Computed values

| Formula | Symmetry | Functional | Result |
|---|---|---|---|
| Mg2Zr3O8 | C2/m | SevenNet-0 (machine-learned potential) | unit cell volume 347.6 Å³; number of formula units Z 2 |
| Na3TiF7 | R3m | DFT-r2SCAN | unit cell volume (hexagonal axes) 419.4 Å³; number of formula units Z 3 |
| Fe5Co2Al7 | C2/m | DFT-r2SCAN | unit cell volume (Z = 2) 341.6 Å³ |
| Ti2GeSSe5 | P3m1 | DFT (LDA) | unit cell volume 179.1 Å³; number of atoms in the cell 9 |
| Cd8S4Se3Te | P3m1 | DFT-PBE | unit cell volume (16 atoms) 458.4 Å³ |
| BiGa3Te6 | R3m | r2SCAN+rVV10 | unit cell volume (hexagonal axes) 860.9 Å³; number of formula units Z 3; volume per atom 28.70 Å³ |
| SrFe2P4 | I4/mmm | DFT-PBE | unit cell volume (Z = 2) 236.5 Å³ |
| In4N3As | Pmm2 | DFT-HSE06 | unit cell volume (Z = 1) 144.2 Å³; volume per atom 18.03 Å³ |
| AgCuSc2Se4 | I-42m | DFT-r2SCAN | unit cell volume 412.2 Å³; number of formula units Z 2; volume per atom 25.77 Å³ |
| w-BN | - | SCAN | unit cell volume (4 atoms) 23.52 Å³; volume per atom 5.880 Å³ |
| WTiS2Se2 | P3m1 | vdW-DF-cx | unit cell volume (Z = 1) 115.8 Å³ |
| Mg2OSe | Pmmn | DFT-r2SCAN | unit cell volume (8 atoms) 120.6 Å³ |